With r2SCAN+rVV10, we obtain for Y2Bi (space group Pnma) a unit cell volume (Z = 4) of 354.6 Å³.